Sm2SiO4Se [#57] was studied in r²SCAN, where its hole mass (along b) equals 0.33 m_e and its hole mass (along a) equals 22 m_e.
Within r²SCAN, ScPaV2O8 [I-4] is found to have a hole mass (in the ab plane) of 4.5 m_e and a hole mass (along c) of 1.2 m_e.
Within r²SCAN, Sr2Ti6O11N2 [#8] is found to have a hole mass (along b) of 3.1 m_e and a hole mass (at 24° from [10−1]) of 19 m_e.
K2MgB4N4H20 [I41/a] was studied in r²SCAN, where its hole mass (in the ab plane) equals 5.1 m_e and its hole mass (along c) equals 17 m_e.
Within r2SCAN+rVV10, C32H30S2 [#2] is found to have a hole mass (along [1−10]) of 2.3 m_e and a hole mass (at 17° from [11−1]) of 36 m_e.
Within r²SCAN, KCdAu3(CN)6 [P312] is found to have a hole mass (in the ab plane) of 1.0 m_e and a hole mass (along c) of 9.9 m_e.
CsPuSe2 [#166] was studied in r2SCAN+rVV10, where its hole mass (in the ab plane) equals 0.38 m_e and its hole mass (along c) equals 4.8 m_e.
Within r²SCAN, Ba3SrF8 [#139] is found to have a hole mass (in the ab plane) of 5.1 m_e and a hole mass (along c) of 4.9 m_e.
Tb3InS6 [#58] was studied in r²SCAN, where its hole mass (along b) equals 1.1 m_e, its hole mass (along c) equals 1.6 m_e and its hole mass (along a) equals 1.8 m_e.
Within r²SCAN, barium nitridoborate [#19] is found to have a hole mass (along b) of 4.6 m_e, a hole mass (along a) of 5.2 m_e and a hole mass (along c) of 20 m_e.
ScInSnI6 [P312] was studied in r2SCAN+rVV10, where its hole mass (in the ab plane) equals 0.97 m_e and its hole mass (along c) equals 3.4 m_e.
LaIn(AsO4)2 [#82] was studied in r²SCAN, where its hole mass (in the ab plane) equals 3.3 m_e and its hole mass (along c) equals 4.7 m_e.